First-principles data

triclinic Zr₃V₄Fe₂ (space group P1̄, no. 2) / r2SCAN meta-GGA / N(EF): 0.79 per eV per atom
BaZn2Ge2 (space group P4/nmm) / r2SCAN meta-GGA / N(EF): 0.29 per eV per atom